Calculated properties

r2SCAN gives silver chlorosodalite (Ag4Al3ClO12Si3) (temperature: 300) a lattice contribution to the thermal conductivity at 300 K, maximized over direction (Boltzmann equation, r2SCAN functional) of 1.63 W/mK, an average LTC at 300 K excluding isotope scattering, from r2SCAN Boltzmann transport calculations of 1.63 W/mK, a r2SCAN BTE 4ph share of heat-carrying phonon scattering at T = 300 K of 12 % and a phonon MFP at 50% of cumulative κL at 300 K from the Boltzmann transport equation with r2SCAN of 19.5 nm.
r2SCAN gives CaMg2As2 (P-3m1) a lattice contribution to the thermal conductivity at 300 K, maximized over direction (Boltzmann equation, r2SCAN functional) of 7.35 W/mK, a phonon MFP at 50% of cumulative κL at 300 K from the Boltzmann transport equation with r2SCAN of 26.4 nm, an average LTC at 300 K excluding isotope scattering, from r2SCAN Boltzmann transport calculations of 6.99 W/mK, a r2SCAN BTE 4ph share of heat-carrying phonon scattering at T = 300 K of 7 % and a proportion of κ_lat remaining with grain-boundary scattering in 50 nm grains at 300 K (r²SCAN meta-GGA) of 59 %.
r2SCAN gives wurtzite-derived N2TiZn a lattice contribution to the thermal conductivity at 300 K, maximized over direction (Boltzmann equation, r2SCAN functional) of 25.03 W/mK, a phonon MFP at 50% of cumulative κL at 300 K from the Boltzmann transport equation with r2SCAN of 183.4 nm, an average LTC at 300 K excluding isotope scattering, from r2SCAN Boltzmann transport calculations of 25.58 W/mK and a r2SCAN BTE 4ph share of heat-carrying phonon scattering at T = 300 K of 4 %.
r2SCAN predicts that thorium brannerite (O6ThTi2) (temperature: 300) has a lattice contribution to the thermal conductivity at 300 K, maximized over direction (Boltzmann equation, r2SCAN functional) of 5.08 W/mK, an average LTC at 300 K excluding isotope scattering, from r2SCAN Boltzmann transport calculations of 3.95 W/mK, a r2SCAN BTE 4ph share of heat-carrying phonon scattering at T = 300 K of 16 % and a phonon MFP at 50% of cumulative κL at 300 K from the Boltzmann transport equation with r2SCAN of 22.5 nm.
r2SCAN gives BeF4Sr (Pna2_1) (temperature: 300) a lattice contribution to the thermal conductivity at 300 K, maximized over direction (Boltzmann equation, r2SCAN functional) of 1.21 W/mK, an average LTC at 300 K excluding isotope scattering, from r2SCAN Boltzmann transport calculations of 1.14 W/mK, a r2SCAN BTE 4ph share of heat-carrying phonon scattering at T = 300 K of 15 % and a phonon MFP at 50% of cumulative κL at 300 K from the Boltzmann transport equation with r2SCAN of 5.2 nm.
r2SCAN predicts that Ca3Ga2P4 (C2/c) has a lattice contribution to the thermal conductivity at 300 K, maximized over direction (Boltzmann equation, r2SCAN functional) of 2.34 W/mK, a phonon MFP at 50% of cumulative κL at 300 K from the Boltzmann transport equation with r2SCAN of 29.4 nm, an average LTC at 300 K excluding isotope scattering, from r2SCAN Boltzmann transport calculations of 2.12 W/mK and a r2SCAN BTE 4ph share of heat-carrying phonon scattering at T = 300 K of 14 %.
r2SCAN gives α-B3O6Pr (temperature: 300) a lattice contribution to the thermal conductivity at 300 K, maximized over direction (Boltzmann equation, r2SCAN functional) of 10.06 W/mK, an average LTC at 300 K excluding isotope scattering, from r2SCAN Boltzmann transport calculations of 5.86 W/mK, a r2SCAN BTE 4ph share of heat-carrying phonon scattering at T = 300 K of 12 % and a phonon MFP at 50% of cumulative κL at 300 K from the Boltzmann transport equation with r2SCAN of 14.4 nm.
r2SCAN predicts that half-Heusler LiSbZn (temperature: 300, grain: 50) has a lattice contribution to the thermal conductivity at 300 K, maximized over direction (Boltzmann equation, r2SCAN functional) of 5.60 W/mK, a minimum over directions of the lattice thermal conductivity κl at 300 K from r2SCAN Boltzmann transport of 5.60 W/mK, a ratio of κL in the most conductive direction to that in the least conductive at 300 K (Boltzmann transport, r²SCAN) of 1.00, an average LTC at 300 K excluding isotope scattering, from r2SCAN Boltzmann transport calculations of 5.71 W/mK, a mean fractional phonon linewidth at T = 300 K from r²SCAN Boltzmann transport calculations of 1.8 % and a phonon MFP at 50% of cumulative κL at 300 K from the Boltzmann transport equation with r2SCAN of 26.8 nm.
r2SCAN gives CsO6ScTi2 (Imm2) (temperature: 300) a lattice contribution to the thermal conductivity at 300 K, maximized over direction (Boltzmann equation, r2SCAN functional) of 5.62 W/mK, an average LTC at 300 K excluding isotope scattering, from r2SCAN Boltzmann transport calculations of 3.52 W/mK, a r2SCAN BTE 4ph share of heat-carrying phonon scattering at T = 300 K of 9 % and a phonon MFP at 50% of cumulative κL at 300 K from the Boltzmann transport equation with r2SCAN of 5.4 nm.
r2SCAN gives O5Pb2Te (C2/c) (temperature: 300) a lattice contribution to the thermal conductivity at 300 K, maximized over direction (Boltzmann equation, r2SCAN functional) of 1.97 W/mK, a minimum over directions of the lattice thermal conductivity κl at 300 K from r2SCAN Boltzmann transport of 1.09 W/mK, a ratio of κL in the most conductive direction to that in the least conductive at 300 K (Boltzmann transport, r²SCAN) of 1.81, an average LTC at 300 K excluding isotope scattering, from r2SCAN Boltzmann transport calculations of 1.48 W/mK, a mean phonon Γ/ω (r2SCAN, 300 K) of 4.8 % and a r2SCAN coherence fraction κC/(κP + κC) at 300 K of 24 %.
r2SCAN gives LiSi2As3 (Cmc21) (temperature: 300, grain: 50) a lattice contribution to the thermal conductivity at 300 K, maximized over direction (Boltzmann equation, r2SCAN functional) of 16.12 W/mK, an average LTC at 300 K excluding isotope scattering, from r2SCAN Boltzmann transport calculations of 15.28 W/mK, a r2SCAN BTE 4ph share of heat-carrying phonon scattering at T = 300 K of 14 %, a phonon MFP at 50% of cumulative κL at 300 K from the Boltzmann transport equation with r2SCAN of 98.8 nm, a lattice thermal conductivity along the a axis at 300 K from the Boltzmann transport equation with r2SCAN of 14.66 W/mK and a r2SCAN lattice thermal conductivity κL in the b direction at 300 K from the phonon Boltzmann equation of 14.70 W/mK.
r2SCAN gives AlO3Rh (R3m) (temperature: 300, grain: 20) a lattice contribution to the thermal conductivity at 300 K, maximized over direction (Boltzmann equation, r2SCAN functional) of 111.84 W/mK, a minimum over directions of the lattice thermal conductivity κl at 300 K from r2SCAN Boltzmann transport of 47.50 W/mK, a ratio of κL in the most conductive direction to that in the least conductive at 300 K (Boltzmann transport, r²SCAN) of 2.35, an average LTC at 300 K excluding isotope scattering, from r2SCAN Boltzmann transport calculations of 90.51 W/mK, a mean fractional phonon linewidth at T = 300 K from r²SCAN Boltzmann transport calculations of 0.4 % and a ratio of coherence conductivity κc to total lattice thermal conductivity κL at 300 K (BTE with the r2SCAN functional) of 0.0 %.
r2SCAN gives KS2Y (R-3m) (temperature: 300) a lattice contribution to the thermal conductivity at 300 K, maximized over direction (Boltzmann equation, r2SCAN functional) of 6.10 W/mK, an average LTC at 300 K excluding isotope scattering, from r2SCAN Boltzmann transport calculations of 5.12 W/mK, a r2SCAN BTE 4ph share of heat-carrying phonon scattering at T = 300 K of 8 % and a phonon MFP at 50% of cumulative κL at 300 K from the Boltzmann transport equation with r2SCAN of 21.2 nm.